Calculated properties

Stillinger-Weber (force field) run on CdHg2Zn2S5 (space group No. 44) finished: unit cell volume = 455.9 Å³, number of formula units Z = 2, volume per atom = 22.79 Å³
r²SCAN+rVV10 run on TlBiSe2 (space group No. 164) finished: unit cell volume (8 atoms) = 241.0 Å³